DFT results

| compound | theory | density [g cm⁻³] | formation energy with respect to competing phases [meV/atom] | cohesive energy (E_coh) [eV atom⁻¹] |
|---|---|---|---|---|
| wurtzite-derived Mg2PN3 | r²SCAN+rVV10 | 3.14 | -247 | 4.77 |